Computed values

crystal & space group & theory & hull distance [meV/atom] & crystallographic density D$_{x}$ [g/cm³] \\
\hline
MgV5O12 & P1 & r²SCAN+U & 43 & 3.24 \\